DFT results

At the AM05 level, GaAlP2 (space group I-42d) shows a total energy with respect to the R3m structure of 0.35 meV atom⁻¹.